Formula & Space group & Functional & Result \\
\hline
Zr$_{2}$Rh$_{4}$In$_{3}$ & C2/m & r2SCAN meta-GGA & mean Bader basin volume (Zr) 13.3 Å³; mean Bader basin volume (Rh) 19.7 Å³; mean Bader basin volume (In) 17.5 Å³ \\
Cu$_{8}$SiGe & P4/m & PET-OMAD-S (machine-learned potential) & shear modulus (Hill average) 40.63 GPa; Young's modulus (Hill average) 111.0 GPa; highest zone-centre vibration of the computed cell 270.6 cm⁻¹; energy of mixing from Cu4Ge and Cu4Si in the C2/m structure 0.602 meV/atom; Poisson's ratio (Hill average) 0.365; longitudinal speed of sound in a polycrystal 4.718 km/s \\